First-principles data

Compound & Symmetry & Method & Remark & Result \\
\hline
IrNdP & I4$_1$md, No. 109 & r2SCAN & 4f moments left out & magnetic moment 0.00 μB per formula unit \\
HoIr & Pm$\bar{3}$m, No. 221 & PBE & 4f moments left out & magnetic moment per formula unit 0.00 μB \\
MgIrAl & Fdd2 & r2SCAN & - & net magnetic moment per formula unit 0.00 μB \\
trigonal potassium hexafluorogermanate & - & r2SCAN & - & net magnetic moment 0.00 μB per formula unit \\